Simulation summary

crystal & symmetry & functional & remark & result \\
\hline
monoclinic Ca1 Ga2 Pd4 Y2 & C2/m, No. 12 & r²SCAN & - & unit cell volume (Z = 2) 370.3 Å³ \\
tetragonal Cd2 Hg2 S3 Te1 & P4mm, No. 99 & GGA-PBEsol & - & unit cell volume 181.9 Å³; number of formula units Z 1 \\
tetragonal Br8 Cd1 F32 Rb6 & P422, No. 89 & r²SCAN+rVV10 & - & unit cell volume 862.5 Å³; number of atoms in the cell 47; volume per atom 18.35 Å³ \\
monoclinic Li1 Nb1 O2 S1 & Cc, No. 9 & GGA-PBE & - & unit cell volume 291.1 Å³; number of atoms in the cell 20 \\
tetragonal NbO (niobium(II) oxide) & P4/m, No. 83 & r²SCAN & - & unit cell volume 137.4 Å³; number of formula units Z 5 \\
hexagonal InGaO3 & P63/mmc & rVV10 & - & unit cell volume 121.3 Å³; number of formula units Z 2 \\
Cu3SbTe4 & I-42m & GGA-PBEsol & - & unit cell volume 434.6 Å³; number of formula units Z 2 \\
cubic Tl₂SiF₆ (thallium(I) hexafluorosilicate) & Fm3̄m, No. 225 & r²SCAN & - & unit cell volume (36 atoms) 601.6 Å³ \\
hexagonal La3 Y1 & P6₃/mmc, No. 194 & PET-OMAD-S (machine-learned potential) & doubtful: it relaxed to a cell whose proportions differ from the given one's by over 8% & unit cell volume (8 atoms) 268.9 Å³; volume per atom 33.62 Å³ \\
orthorhombic O10 Sr5 Ta2 & Cmc2₁, No. 36 & r²SCANh & - & unit cell volume 1045 Å³; number of atoms in the cell 68; volume per atom 15.37 Å³ \\
cubic Fe1 O3 Ti1 & Pm3̄m, No. 221 & GGA-PBEsol & doubtful & unit cell volume 47.57 Å³; number of atoms in the cell 5 \\
orthorhombic Al1 C1 Y1 & Cmcm, No. 63 & r²SCAN & - & unit cell volume 196.6 Å³; number of atoms in the cell 12 \\
CaAl2O4 & Cmcm & GGA-PBEsol & - & unit cell volume (Z = 4) 265.6 Å³ \\
hcp Al & P63/mmc & GGA-PBEsol & - & unit cell volume 32.63 Å³; number of atoms in the cell 2; volume per atom 16.31 Å³ \\
orthorhombic As3 Sb1 Sc4 & Cmmm, No. 65 & r²SCAN & - & unit cell volume 347.2 Å³; number of formula units Z 2; volume per atom 21.70 Å³ \\
orthorhombic Ba1 Sr2 Zn4 & Immm, No. 71 & GGA-PBEsol & - & unit cell volume (14 atoms) 400.5 Å³; volume per atom 28.61 Å³ \\